Simulation summary

We ran MEAM (force field) on CoPd (P4/mmm) and found that its unit cell volume is 25.84 Å³ and its number of formula units Z is 1.
When cubic ordered Sr0.25Ca0.75O (Pm-3m) is calculated with SCAN+rVV10, the volume of the conventional unit cell is 117.4 Å³, the number of atoms in the cell is 8 and the volume per atom is 14.68 Å³.
We ran MACE-MPA-0 (machine-learned potential) on cubic SrMoS3 (Pm-3m) and found that its conventional cell volume is 109.5 Å³ and its number of formula units Z is 1.
When tetragonal GeP (I4mm) is calculated with mBEEF, the cell volume V is 71.02 Å³ and the number of atoms in the cell is 4.
We ran r²SCAN on triclinic PbOsF6 (P-1) and found that its unit cell volume is 126.2 Å³ and its number of atoms in the cell is 8.
We ran LAK on C15 LaPt2 and found that its cell volume is 502.1 Å³ and its number of formula units Z is 8.
When Ca2AlGaSb2O10 (C2) is calculated with r²SCAN, the conventional cell volume is 402.9 Å³, the number of atoms in the cell is 32 and the volume per atom is 12.59 Å³.
When monoclinic Rh4IrPtCu6 (Cm) is calculated with PET-OMAD-S (machine-learned potential), the cell volume V is 305.1 Å³ and the number of formula units Z is 2.